First-principles data

TaPd6Al [P4/mmm]
functional: DFT (LDA)
volume of the conventional unit cell: 114.4 Å³
number of atoms in the cell: 8
volume per atom: 14.30 Å³

BaSF [C2/m]
functional: DFT (PBE)
volume of the conventional unit cell: 280.0 Å³
number of formula units Z: 4

Ta2Zr2CN [P3m1]
functional: SOGGA
volume of the conventional unit cell: 87.69 Å³
number of formula units Z: 1

wurtzite MgS
functional: hybrid DFT (HSE06)
volume of the conventional unit cell (4 atoms): 90.57 Å³

ReRu2Ir [Cmcm]
functional: DFT (r2SCAN)
volume of the conventional unit cell: 222.1 Å³
number of formula units Z: 4

SnGe2O6 [C2]
functional: PET-OMat-S (machine-learned potential)
volume of the conventional unit cell (Z = 2): 281.3 Å³

CaCu5-type ThCo5
functional: DFT (r2SCAN)
volume of the conventional unit cell (6 atoms): 84.78 Å³

NaPd4Si4 [I422]
functional: DFT (r2SCAN)
volume of the conventional unit cell: 314.3 Å³
number of formula units Z: 2

BaSr2CaO4 [Cmmm]
functional: TPSS
volume of the conventional unit cell: 279.0 Å³
number of formula units Z: 2

AlBNSb [R3m]
functional: DFT (PBEsol)
volume of the conventional unit cell (hexagonal axes, 12 atoms): 172.9 Å³

Sr6CN2S [P4/mmm]
functional: PET-OMAD-S (machine-learned potential)
volume of the conventional unit cell: 243.0 Å³
number of formula units Z: 1

BaNi4O8 [P-1]
functional: r2SCAN+U
volume of the conventional unit cell (13 atoms): 174.5 Å³

Ca3Y3AgTe8 [R-3m]
functional: r2SCAN+rVV10
volume of the conventional unit cell (hexagonal axes): 1440 Å³
number of formula units Z: 3

Ba6ZnV2O12 [C2/m]
functional: PBE+U
volume of the conventional unit cell: 657.7 Å³
number of formula units Z: 2

BaSrPt2Ga3 [Cm]
functional: DFT (PBEsol)
volume of the conventional unit cell: 310.5 Å³
number of formula units Z: 2
volume per atom: 22.18 Å³

AgAlSe2 [R-3m]
functional: DFT (LDA)
volume of the conventional unit cell (hexagonal axes): 269.0 Å³
number of atoms in the cell: 12

TiZrO4 [I4_1/a]
functional: WC
volume of the conventional unit cell: 256.5 Å³
number of formula units Z: 4

SiO2 [R32]
functional: rigid-ion Morse (force field)
volume of the conventional unit cell (hexagonal axes): 437.0 Å³
number of atoms in the cell: 27

Ta8C5 [R-3m]
functional: DFT (PBE)
volume of the conventional unit cell (hexagonal axes): 516.1 Å³
number of formula units Z: 3
volume per atom: 13.23 Å³

Zr3Sc3Ru2Pd4 [I4/mmm]
functional: DFT (r2SCAN)
volume of the conventional unit cell (Z = 2): 426.3 Å³

CdHg3MgSe5 [C222_1]
functional: MACE-MPA-0 (machine-learned potential)
volume of the conventional unit cell: 1205 Å³
number of formula units Z: 4

CaSnGe3O9 [C2]
functional: MACE-MPA-0 (machine-learned potential)
volume of the conventional unit cell (Z = 2): 376.4 Å³
volume per atom: 13.44 Å³

MnFe3PtNi [Pmm2]
functional: DFT (r2SCAN)
remark: doubtful
volume of the conventional unit cell: 77.34 Å³
number of atoms in the cell: 6

AgHgTeF [Pmma]
functional: DFT (r2SCAN)
volume of the conventional unit cell (8 atoms): 193.7 Å³